With r2SCAN+rVV10, we obtain for C5H6N4O in P21, No. 4 a shear elastic modulus of 9.2 GPa, a Young's modulus E of 23.9 GPa, a Poisson's ratio (μ) of 0.29, a ρ_calc of 1.66 g/cc, a bulk modulus under hydrostatic loading of 18.1 GPa and an A^U of 1.1.
Calculations on NiPd2As2 in Ibam with DFT-r2SCAN yield a shear elastic modulus of 53.3 GPa, a Young's modulus E of 142 GPa, a Poisson's ratio (μ) of 0.33, a ρ_calc of 9.12 g/cc, a bulk modulus under hydrostatic loading of 138 GPa and an A^U of 0.30.
Calculations on BiPd3Ca2 in R-3m, No. 166 with DFT-r2SCAN yield a shear elastic modulus of 29.6 GPa, a Young's modulus E of 79.6 GPa, a Poisson's ratio (μ) of 0.34, a ρ_calc of 7.97 g/cc, a bulk modulus under hydrostatic loading of 83.8 GPa and an A^U of 0.63.
With r2SCAN+rVV10, we obtain for C2H3CuN4 in P21/c, No. 14 a shear elastic modulus of 13.2 GPa, a Young's modulus E of 35.3 GPa, a Poisson's ratio (μ) of 0.34, a ρ_calc of 2.69 g/cc, a bulk modulus under hydrostatic loading of 26.1 GPa and an A^U of 6.2.
With DFT-r2SCAN, we obtain for Sc5Si2Te in I4/mcm, No. 140 a shear elastic modulus of 48.8 GPa, a Young's modulus E of 122 GPa, a Poisson's ratio (μ) of 0.25, a ρ_calc of 4.10 g/cc, a bulk modulus under hydrostatic loading of 82.5 GPa and an A^U of 0.37.
With DFT-r2SCAN, we obtain for Zr2MgScC in P4/mmm, No. 123 a shear elastic modulus of 85.7 GPa, a Young's modulus E of 205 GPa, a Poisson's ratio (μ) of 0.19, a ρ_calc of 4.51 g/cc, a bulk modulus under hydrostatic loading of 111 GPa and an A^U of 0.07.
Calculations on Ga4Co3Fe in P4/mmm, No. 123 with DFT-r2SCAN yield a shear elastic modulus of 84.4 GPa, a Young's modulus E of 215 GPa, a Poisson's ratio (μ) of 0.28, a ρ_calc of 8.88 g/cc, a bulk modulus under hydrostatic loading of 159 GPa and an A^U of 0.39.
With r2SCAN+rVV10, we obtain for ZrSiTe in P4/nmm, No. 129 a shear elastic modulus of 44 GPa and a Young's modulus E of 103 GPa.
Calculations on Cu12Li3Si4 in I-43d, No. 220 with DFT-r2SCAN yield a shear elastic modulus of 59 GPa and a Young's modulus E of 154 GPa.
With DFT-r2SCAN, we obtain for In3IrRhTi3 in P-6, No. 174 a shear elastic modulus of 69.0 GPa, a Young's modulus E of 178 GPa, a Poisson's ratio (μ) of 0.29, a ρ_calc of 9.23 g/cc, a bulk modulus under hydrostatic loading of 142 GPa and an A^U of 0.05.
Calculations on In3CuPt2Y3 in P-62m, No. 189 with DFT-r2SCAN yield a shear elastic modulus of 44.5 GPa, a Young's modulus E of 116 GPa, a Poisson's ratio (μ) of 0.31, a ρ_calc of 9.23 g/cc, a bulk modulus under hydrostatic loading of 100 GPa and an A^U of 0.94.
With DFT-r2SCAN, we obtain for CrSbSe in P213, No. 198 a shear elastic modulus of 49.8 GPa, a Young's modulus E of 122 GPa, a Poisson's ratio (μ) of 0.23, a ρ_calc of 6.39 g/cc, a bulk modulus under hydrostatic loading of 74.6 GPa and an A^U of 0.12.
Measurements on RbSb (P212121) find a density of 4.08 g/cm³ (X-ray). Calculations on RbSb in P212121, No. 19 with r2SCAN+rVV10 yield a shear elastic modulus of 6.0 GPa, a Young's modulus E of 15.9 GPa, a Poisson's ratio (μ) of 0.32, a ρ_calc of 4.11 g/cc, a bulk modulus under hydrostatic loading of 14.7 GPa and an A^U of 1.1.
Calculations on Na3NpO4(OH)2·2H2O in P21/c, No. 14 with DFT-r2SCAN yield a shear elastic modulus of 16.9 GPa, a Young's modulus E of 44.0 GPa, a Poisson's ratio (μ) of 0.30, a ρ_calc of 3.87 g/cc, a bulk modulus under hydrostatic loading of 35.9 GPa and an A^U of 0.54.
Calculations on Sn2CaO5 in Cmcm, No. 63 with DFT-r2SCAN yield a shear elastic modulus of 48.8 GPa, a Young's modulus E of 131 GPa, a Poisson's ratio (μ) of 0.35, a ρ_calc of 5.21 g/cc, a bulk modulus under hydrostatic loading of 142 GPa and an A^U of 0.98.
With DFT-r2SCAN, we obtain for SrTa2O3(PO4)2 in R-3m a shear elastic modulus of 58.7 GPa, a Young's modulus E of 146 GPa, a Poisson's ratio (μ) of 0.24, a ρ_calc of 5.12 g/cc, a bulk modulus under hydrostatic loading of 88.3 GPa and an A^U of 1.0.
With DFT-r2SCAN, we obtain for SnPd6Ba2B in R-3m, No. 166 a shear elastic modulus of 24.1 GPa, a Young's modulus E of 66.4 GPa, a Poisson's ratio (μ) of 0.38, a ρ_calc of 8.42 g/cc, a bulk modulus under hydrostatic loading of 88.3 GPa and an A^U of 0.34.
With DFT-r2SCAN, we obtain for La2ScTiS6 in P21/c a shear elastic modulus of 37.0 GPa, a Young's modulus E of 96.3 GPa, a Poisson's ratio (μ) of 0.30, a ρ_calc of 4.22 g/cc, a bulk modulus under hydrostatic loading of 79.6 GPa and an A^U of 0.36.
Calculations on Ni5Pd in Cmmm with DFT-r2SCAN yield a shear elastic modulus of 91.8 GPa, a Young's modulus E of 240 GPa, a Poisson's ratio (μ) of 0.31, a ρ_calc of 9.77 g/cc, a bulk modulus under hydrostatic loading of 209 GPa and an A^U of 0.63.
Calculations on Y4CuS3 in Cmmm with DFT-r2SCAN yield a shear elastic modulus of 43.7 GPa, a Young's modulus E of 112 GPa, a Poisson's ratio (μ) of 0.28, a ρ_calc of 4.93 g/cc, a bulk modulus under hydrostatic loading of 84.8 GPa and an A^U of 1.1.
Calculations on Pd4Y4Lu3 in I4/mmm, No. 139 with DFT-r2SCAN yield a shear elastic modulus of 33 GPa and a Young's modulus E of 87 GPa.
Calculations on Ca4PtGa3 in Pmm2 with DFT-r2SCAN yield a shear elastic modulus of 22.2 GPa, a Young's modulus E of 56.9 GPa, a Poisson's ratio (μ) of 0.28, a ρ_calc of 4.62 g/cc, a bulk modulus under hydrostatic loading of 42.0 GPa and an A^U of 1.2.
With DFT-r2SCAN, we obtain for CuCd(SeO3)2 in P21/c a shear elastic modulus of 17.5 GPa, a Young's modulus E of 46.0 GPa, a Poisson's ratio (μ) of 0.32, a ρ_calc of 4.99 g/cc, a bulk modulus under hydrostatic loading of 38.4 GPa and an A^U of 0.84.
Calculations on Tl2Sn2S3 in C2/c with r2SCAN+rVV10 yield a shear elastic modulus of 11 GPa and a Young's modulus E of 29 GPa.
With r2SCAN+rVV10, we obtain for Tl2MgSnSe4 in I-42m a shear elastic modulus of 15.8 GPa, a Young's modulus E of 40.6 GPa, a Poisson's ratio (μ) of 0.28, a ρ_calc of 6.54 g/cc, a bulk modulus under hydrostatic loading of 30.7 GPa and an A^U of 0.43.
With DFT-r2SCAN, we obtain for Hf2FePdBi2 in I-42d a shear elastic modulus of 55.8 GPa, a Young's modulus E of 146 GPa, a Poisson's ratio (μ) of 0.31, a ρ_calc of 12.4 g/cc, a bulk modulus under hydrostatic loading of 128 GPa and an A^U of 0.07.
Calculations on Ti2ZrScN4 in R-3m, No. 166 with DFT-r2SCAN yield a shear elastic modulus of 178 GPa and a Young's modulus E of 435 GPa.
With DFT-r2SCAN, we obtain for Al3PtRu2 in Cmmm, No. 65 a shear elastic modulus of 126 GPa, a Young's modulus E of 317 GPa, a Poisson's ratio (μ) of 0.26, a ρ_calc of 9.82 g/cc, a bulk modulus under hydrostatic loading of 220 GPa and an A^U of 0.05.
Calculations on NiFe4Ti5 in P4/mmm, No. 123 with DFT-r2SCAN yield a shear elastic modulus of 76.1 GPa, a Young's modulus E of 190 GPa, a Poisson's ratio (μ) of 0.25, a ρ_calc of 6.60 g/cc, a bulk modulus under hydrostatic loading of 124 GPa and an A^U of 0.09.
With DFT-r2SCAN, we obtain for AuSbO4 in C2/c, No. 15 a shear elastic modulus of 23.8 GPa, a Young's modulus E of 59.8 GPa, a Poisson's ratio (μ) of 0.25, a ρ_calc of 6.39 g/cc, a bulk modulus under hydrostatic loading of 36.1 GPa and an A^U of 3.8.
Calculations on W2ScYN6 in C2/c, No. 15 with DFT-r2SCAN yield a shear elastic modulus of 52.9 GPa, a Young's modulus E of 139 GPa, a Poisson's ratio (μ) of 0.31, a ρ_calc of 6.48 g/cc, a bulk modulus under hydrostatic loading of 118 GPa and an A^U of 0.87.
Calculations on TiPdGe in P-62m with DFT-r2SCAN yield a shear elastic modulus of 65.9 GPa, a Young's modulus E of 174 GPa, a Poisson's ratio (μ) of 0.32, a ρ_calc of 8.08 g/cc, a bulk modulus under hydrostatic loading of 163 GPa and an A^U of 0.35.